DFT results

[rSCAN] tetragonal YC2 (I4/mmm): unit-cell volume = 83.18 Å³, number of atoms in the cell = 6
[AM05] Ti3Fe2Zn (P4/mmm, no. 123): unit-cell volume (Z = 1) = 79.29 Å³
[rigid-ion Morse (force field)] lithium niobate-type MgTiO3: unit-cell volume (hexagonal axes) = 308.6 Å³, number of atoms in the cell = 30
[BLYP] L12 CrPt3: unit-cell volume = 63.48 Å³, number of atoms in the cell = 4
[PET-OMat-S (machine-learned potential)] Hf3Pd4Si4 (Immm, no. 71): unit-cell volume = 354.4 Å³, number of atoms in the cell = 22, volume per atom = 16.11 Å³
[DFT-r2SCAN] Cs2KAc3Te6 (C2/m, no. 12): unit-cell volume (24 atoms) = 1089 Å³
[DFT (LDA)] α-Ta: unit-cell volume = 34.34 Å³, number of atoms in the cell = 2, volume per atom = 17.17 Å³
[DFT-PBEsol] Pt2Co4NiIr3Al10 (Cm, no. 8): unit-cell volume = 505.7 Å³, number of atoms in the cell = 40